Compound & Symmetry & System & Theory & Remark & Result \\
\hline
TiSn7O16 & Immm & Al on Ti's site & r²SCAN with HSE06 band edges & further charges may be stable & emission width at 300 K (electron capture at charge 0) 0.65 eV \\
Al4C2SeS & I-4 & C vacancy, site 2a at 0 0 0 & r²SCAN with HSE06 band edges & further charges may be stable & emission width at 300 K (hole capture at charge +1) 0.41 eV \\
C$_{8}$H$_{7}$KO$_{2}$S & P2$_{1}$/c, monoclinic & F-for-O substitution (F$_{\mathrm{O}}$), site 4e at 0.1 0.06 0.66 & r²SCAN+rVV10 with HSE06 band edges & further charges may be stable & emission width at 300 K (electron capture at charge +1) 0.51 eV \\
Mg2ZnSe2S & Cmc21 & Mg vacancy & r²SCAN with HSE06 band edges & - & emission width at 300 K (electron capture at charge -1) 0.39 eV \\
TlPt$_{2}$Se$_{3}$ & P$\bar{3}$m1, trigonal & missing Se atom (V$_{\mathrm{Se}}$) & r²SCAN with HSE06 band edges & further charges may be stable & emission width at 300 K (hole capture at charge -1) 0.23 eV \\
columbite-type MgV$_{2}$O$_{6}$ & - & Si-for-vanadium substitution (Si$_{\mathrm{V}}$) & r²SCAN with HSE06 band edges & further charges may be stable & emission width at 300 K (electron capture at charge 0) 0.63 eV \\
Ag2MgSiTe4 & I-42m & V on Mg's site & r²SCAN+rVV10 with HSE06 band edges & further charges may be stable & emission width at 300 K (electron capture at charge +1) 0.27 eV \\
PdGeSeS$_{2}$ & C2/m, monoclinic & missing S atom (V$_{\mathrm{S}}$), site 4i at 0.13 0 0.96 & r²SCAN+rVV10 with HSE06 band edges & - & emission width at 300 K (hole capture at charge -1) 0.27 eV \\